Pa₂InBa₂CsO₉ [#123] by r²SCAN → calculated band gap 2.73 eV
TaTe₂I₂ [#2] by HSE06 → calculated band gap 1.03 eV
Nb₂SrBa₃O₉ [#176] by HSE06 → calculated band gap 5.16 eV
(010)-oriented AlGaAs₂ surface [#8], 4.0 Å thick by PBE → calculated band gap 1.76 eV